DFT results

formula & space group & case & functional & remark & result \\
\hline
Ca4NF5 & Immm & at 600 K & r²SCAN & - & size of cubic forces relative to harmonic forces in per cent for classical thermal motion 27; Γ$_{4ph}$ as a percentage of Γ$_{total}$ for heat-carrying phonons 20; 100 × κ$_C$/(κ$_P$ + κ$_C$) 26 \\
Sr$_2$CaI$_6$ & C2/m & - & vdW-DF2 & doubtful & average electron effective mass 0.80 m₀ \\
BaAu$_4$Bi & F-43m & - & r²SCAN & - & shortest Au–Au bond length 2.90 Å; shortest Au–Bi bond length 3.41 Å; shortest Ba–Au bond length 3.41 Å \\
Cr3SiB4 & Pmmm & - & r²SCAN & - & magnetic moment per atom 0.0 μB per atom \\
Au$_5$SnGe & P4/mmm & - & r²SCAN & - & avg. Bader vol. (Au) 20.7 Å³; avg. Bader vol. (Sn) 17.8 Å³; avg. Bader vol. (Ge) 13.6 Å³ \\
MgZrSe$_2$ & P6$_3$/mmc & - & GW (G0W0@r2SCAN) & - & calculated VBM–CBM gap 0.7 eV \\
Li$_5$FeF$_8$ & Cmmm & - & r2SCAN+U & - & magnetic moment per atom 0.0 μB per atom \\
double perovskite LiPr$_2$IrO$_6$ & - & - & HSE & 4f levels left out & calculated VBM–CBM gap 1.6 eV \\